crystal & space group & system & theory & change in cell volume [%] \\
\hline
SnTiS$_2$Se$_2$ & P3m1 & at 6 GPa & r2SCAN+rVV10 & -11.54 \\